First-principles data

According to r2SCAN+rVV10, RhBiF8 (space group P-1) has a net magnetic moment μ of 0.0 μB per atom.

At the GGA-PBEsol level, HfTi2CN2 (space group P3m1) (remark: without LO-TO splitting) shows a maximum zone-center phonon frequency (no LO-TO splitting) of 648 cm⁻¹.

According to r²SCAN, BeAg2SiS4 (space group I-4) has a density ρ of 4.14 g/cm^3, an E_compound − E_competing phases of -3 meV per atom and a cohesive energy per atom of 3.91 eV atom⁻¹.

According to LDA, a free-standing 2D crystal of boron antimonide has a lowest zone-centre optic mode frequency (negative when imaginary) of 144.1 cm⁻¹.